Simulation summary

| Formula | Space group | Theory | Direct absorption edge (α = 1 μm⁻¹) [eV] | Calculated absorption onset relative to the band gap [eV] | Direct absorption edge (α = 10 μm⁻¹) [eV] | α_dir(589 nm) [per μm] | Theoretical maximum power conversion efficiency of a 0.5 μm thick solar cell from direct absorption [%] |
|---|---|---|---|---|---|---|---|
| monoclinic C8H8I2 | P21/c, No. 14 | r2SCAN+rVV10 shifted to the HSE06 gap | 3.46 | 0.08 | 3.55 | 0.00 | 1.4 |
| triclinic AlIn2TlF6 | P-1, No. 2 | r2SCAN shifted to the HSE06 gap | 3.18 | 0.32 | 3.25 | 0.00 | 2.6 |
| trigonal AgKSeF6 | P312, No. 149 | r2SCAN shifted to the HSE06 gap | 5.55 | 0.14 | 5.71 | 0.00 | 0.0 |
| monoclinic TaP2NCl12 | C2/c, No. 15 | r2SCAN+rVV10 shifted to the HSE06 gap | 4.33 | 0.16 | 4.63 | 0.00 | 0.0 |